{"formula": "orthorhombic ScBiO₃", "sg": "Pnma, #62", "xc": "PBEsol", "cell volume V [Å³]": 257.9, "number of atoms in the cell": 20}
{"formula": "monoclinic Sn₃GeF₈", "sg": "C2, #5", "xc": "r²SCAN+rVV10", "cell volume V (24 atoms) [Å³]": 399.5, "volume per atom [Å³]": 16.65}
{"formula": "hexagonal MnSr₃AsF₅", "sg": "P6₃mc, #186", "xc": "r²SCAN+U", "cell volume V (Z = 2) [Å³]": 369.4}
{"formula": "monoclinic BiYO₄", "sg": "P2/c, #13", "xc": "r2SCAN", "cell volume V [Å³]": 157.8, "number of atoms in the cell": 12}
{"formula": "rhombohedral Sn₃Ge₁₁", "sg": "R3m, #160", "xc": "PET-OMAD-S (machine-learned potential)", "cell volume V (hexagonal axes, Z = 3) [Å³]": 1060}
{"formula": "orthorhombic VNb₃", "sg": "Cmcm, #63", "xc": "SevenNet-0 (machine-learned potential)", "cell volume V [Å³]": 276.5, "number of formula units Z": 4, "volume per atom [Å³]": 17.28}
{"formula": "rhombohedral Ag₂SiTeO₆", "sg": "R3, #146", "xc": "MACE-MPA-0 (machine-learned potential)", "cell volume V (hexagonal axes, Z = 3) [Å³]": 383.9, "volume per atom [Å³]": 12.80}
{"formula": "tetragonal TcPaGe", "sg": "P4/nmm, #129", "xc": "r2SCAN", "cell volume V [Å³]": 121.0, "number of formula units Z": 2}
{"formula": "tetragonal BiYLa", "sg": "P4/nmm, #129", "xc": "r2SCAN", "cell volume V [Å³]": 196.7, "number of atoms in the cell": 6}
{"formula": "CuPt-type Ga₂AsSb", "xc": "PBE", "cell volume V (hexagonal axes) [Å³]": 326.4, "number of formula units Z": 3}
{"formula": "monoclinic Pd₅Se₄", "sg": "P2₁/c, #14", "xc": "PET-OMAD-S (machine-learned potential)", "cell volume V [Å³]": 327.9, "number of atoms in the cell": 18}
{"formula": "D1a Ni₄W", "xc": "r2SCAN", "cell volume V [Å³]": 113.6, "number of atoms in the cell": 10}